Simulation summary

We ran PBEsol on NaTaO3 (space group R-3) and found that its cell volume (hexagonal axes, 30 atoms) is 386.1 Å³.
When Pt5InP (space group #123) is calculated with vdW-DF3-opt1, the unit cell volume is 109.9 Å³, the number of formula units Z is 1 and the volume per atom is 15.71 Å³.
We ran HSE06 on Ba5Ta4O15 (space group #166) and found that its volume of the unit cell (hexagonal axes, Z = 3) is 1071 Å³ and its volume per atom is 14.87 Å³.
We ran LDA on NaCl-type YS and found that its cell volume V is 157.6 Å³ and its number of formula units Z is 4.
When Al4SeS5 (space group #1) is calculated with HSE06, the cell volume is 227.8 Å³, the number of formula units Z is 1 and the volume per atom is 22.78 Å³.
When V9Ti2Re (space group #65) is calculated with PBEsol, the unit cell volume is 325.5 Å³, the number of formula units Z is 2 and the volume per atom is 13.56 Å³.
We ran PET-MAD-S 1.6 (machine-learned potential) on hcp Rh and found that its unit-cell volume (2 atoms) is 27.68 Å³.
When Hg2SeTe (space group R3m) is calculated with r2SCAN, the unit cell volume (hexagonal axes) is 390.1 Å³ and the number of atoms in the cell is 12.
We ran r2SCAN on Li2Ag4In3 (space group C2/m) and found that its unit cell volume is 335.3 Å³ and its number of atoms in the cell is 18.
When IrPt3 (space group #221) is calculated with PBEsol, the volume of the conventional unit cell is 59.14 Å³ and the number of formula units Z is 1.
We ran r²SCAN+rVV10 on BiCl2F (space group #62) and found that its cell volume V (Z = 4) is 354.2 Å³.
We ran PBE on LiCa2In (space group #225) and found that its unit-cell volume (Z = 4) is 462.6 Å³ and its volume per atom is 28.91 Å³.
When In2AlGa2As5 (space group #1) is calculated with MACE-MPA-0 (machine-learned potential), the cell volume is 259.3 Å³ and the number of formula units Z is 1.
When Na4Br3F (space group #221) is calculated with PBEsol+D3(BJ), the cell volume (8 atoms) is 177.8 Å³.
When Ti2InN (space group #166) is calculated with r2SCAN, the unit cell volume (hexagonal axes) is 172.1 Å³ and the number of atoms in the cell is 12.
When NiAg (space group R-3m) is calculated with EAM (force field), the volume of the unit cell (hexagonal axes) is 173.7 Å³, the number of atoms in the cell is 12 and the volume per atom is 14.48 Å³.